Calculated properties

Within r2SCAN+rVV10, a (0001) slab of kawazulite (Bi₂Te₂Se) (terminated by Te over Bi, from the bulk band edges) is found to have a surface ionization potential (IP) of 5.19 eV.
Within r2SCAN+rVV10, a (110) slab of stannite-type Cu₂HgSiTe₄ (terminated by HgSiTe₂ over Te, from the bulk band edges) is found to have a surface ionization potential (IP) of 4.97 eV.
Within HSE, a (110) slab of α-Cu₂P₂O₇ (terminated by 3 O over Cu, from the bulk band edges) is found to have a surface ionization potential (IP) of 8.05 eV.
Within r²SCAN, a (001) slab of NaTlS (Pnma, no. 62) is found to have a surface ionization potential (IP) of 4.01 eV.
The (110) surface of Ga2SiSe (Pna21) was studied in r²SCAN, where its surface ionization potential (IP) equals 4.78 eV.
The (001) surface of Li2InBS3 (Pnma) was studied in r2SCAN+rVV10, where its surface ionization potential (IP) equals 4.62 eV.
A (101̄1) slab of ScCrN₂ (R3̄m, no. 166) (terminated by half a layer of Sc over N, from the bulk band edges) was studied in HSE, where its surface ionization potential (IP) equals 2.83 eV.
Within HSE, a (110) slab of pyrite FeS₂ (Pa3̄, no. 205) (terminated by S over Fe₂S₂, from the bulk band edges) is found to have a surface ionization potential (IP) of 6.39 eV.
A (001) slab of Sr₄Hf₃O₁₀ (I4/mmm, no. 139) (terminated by O over Sr, from the bulk band edges) was studied in HSE, where its surface ionization potential (IP) equals 5.41 eV.
Within r²SCAN, a (101) slab of SrCuV₂O₇ (Pnma, no. 62) (terminated by 2 O over Cu (out of CuV), V (out of CuV), 2 O and 2 O, from the bulk band edges) is found to have a surface ionization potential (IP) of 7.68 eV.
Within r2SCAN+U, a (100) slab of BaNi(SO₄)₂ (C2/m, no. 12) (terminated by O over O and S, from the bulk band edges) is found to have a surface ionization potential (IP) of 8.08 eV.
Within HSE, a (12̄3) slab of Ge₃Si₁₃ (P1, no. 1) (terminated by GeSi₇ over Ge₂Si₆, from the bulk band edges) is found to have a surface ionization potential (IP) of 5.34 eV.
Within HSE, a (001) slab of Mg₂Si₂AsP₃ (C2, no. 5) (terminated by half a layer of As over Mg, from the bulk band edges) is found to have a surface ionization potential (IP) of 5.19 eV.
A (010) slab of Rb₂Ni(H₂P₂O₇)₂·2H₂O (P1̄, no. 2) (terminated by half a layer of O over H and O, from the bulk band edges) was studied in r2SCAN+U, where its surface ionization potential (IP) equals 7.77 eV.
Within r²SCAN, a (112̄0) slab of Zn₃GaAlSe₆ (R3, no. 146) (terminated by Zn over Zn₂Se₃, from the bulk band edges) is found to have a surface ionization potential (IP) of 6.10 eV.
The (0001) surface of NiPd3O8 (P-3m1) (no spin) was studied in r²SCAN, where its surface ionization potential (IP) equals 7.97 eV.